Calculated properties

We ran r²SCAN on Zr$_{10}$Bi$_{7}$ [#162] and found that its width of hyperbolic range is 0.00 eV and its mean interband ε2 from 800 to 2500 nm is 39.
We ran r²SCAN on Ca$_{2}$Pt$_{4}$Al$_{3}$Si [#115] and found that its width of hyperbolic range is 0.00 eV and its mean interband ε2 from 800 to 2500 nm is 50.
We ran r²SCAN on DyNiSn [#189] and found that its width of hyperbolic range is 0.00 eV and its mean interband ε2 from 800 to 2500 nm is 25.
When FeNi3 [Cmmm] is calculated with r²SCAN, the width of hyperbolic range is 0.00 eV and the mean interband ε2 from 800 to 2500 nm is 27.